With DFT (r2SCAN), we obtain for Ni3Ga4 with 16/32 substitution of Ga atoms by Zn a ΔV/V on formation from the elements of -8.84 %, a formation energy (E_form) of -0.345 eV/atom and an energy with respect to the most stable combination of other phases of -0.015 eV/atom.
With DFT (r2SCAN), we obtain for CuAl with 5/10 substitution of Cu atoms by Pd a ΔV/V on formation from the elements of -0.12 %, a formation energy (E_form) of -0.5466 eV/atom and an energy with respect to the most stable combination of other phases of 0.0461 eV/atom.
With DFT (r2SCAN), we obtain for AuSn with Ag on 5 of 10 Au sites and Bi on 2 of 10 Sn sites a ΔV/V on formation from the elements of 1.36 %, a formation energy (E_form) of -0.0803 eV/atom and an energy with respect to the most stable combination of other phases of 0.035 eV/atom.
With DFT (r2SCAN), we obtain for solid PtSn4 a ΔV/V on formation from the elements of -4.62 %, a formation energy (E_form) of -155.0 kJ/mol, an energy with respect to the most stable combination of other phases of -3.75 kJ/mol, an E-modulus of 93.9 GPa, a K of 70 GPa and a shear modulus of 37 GPa.
Calculations on CuAl with 2/10 substitution of Cu atoms by Pt and 1/10 substitution of Al atoms by Bi with DFT (r2SCAN) (remark: it fails the test of stability) yield a ΔV/V on formation from the elements of -1.96 %, a formation energy (E_form) of -0.330 eV/atom and an energy with respect to the most stable combination of other phases of 0.11 eV/atom.
Calculations on AuSn2 with 3/8 substitution of Au atoms by Ag with DFT (r2SCAN) yield a ΔV/V on formation from the elements of 2.03 %, a formation energy (E_form) of -0.0858 eV/atom and an energy with respect to the most stable combination of other phases of 0.024 eV/atom.
With DFT (r2SCAN), we obtain for Cu9Al4 with 5/16 substitution of Al atoms by Ga a ΔV/V on formation from the elements of -5.75 %, a formation energy (E_form) of -0.195 eV/atom and an energy with respect to the most stable combination of other phases of 0.00022 eV/atom.
With DFT (r2SCAN), we obtain for CoSn a ΔV/V on formation from the elements of -13.1 %, a formation energy (E_form) of -2.34 kJ/mol, an energy with respect to the most stable combination of other phases of -1.94 kJ/mol, an E-modulus of 207 GPa, a K of 144 GPa and a shear modulus of 82 GPa.
With DFT (r2SCAN), we obtain for Pd2Sn with Sb on 4 of 8 Sn sites a ΔV/V on formation from the elements of -13.7 %, a formation energy (E_form) of -0.489 eV/atom and an energy with respect to the most stable combination of other phases of 0.028 eV/atom.
With DFT (r2SCAN), we obtain for PdSn with 1/12 substitution of Sn atoms by Sb a ΔV/V on formation from the elements of -8.78 %, a formation energy (E_form) of -0.5596 eV/atom and an energy with respect to the most stable combination of other phases of 0.0038 eV/atom.
Calculations on PtAl2 with 6/14 substitution of Al atoms by Pb with DFT (r2SCAN) (remark: it fails the test of stability) yield a ΔV/V on formation from the elements of 4.57 %, a formation energy (E_form) of -0.579 eV/atom and an energy with respect to the most stable combination of other phases of 0.21 eV/atom.
Calculations on PdGa with 5/12 substitution of Ga atoms by Al with DFT (r2SCAN) yield a ΔV/V on formation from the elements of -11.0 %, a formation energy (E_form) of -0.775 eV/atom and an energy with respect to the most stable combination of other phases of 0.0013 eV/atom.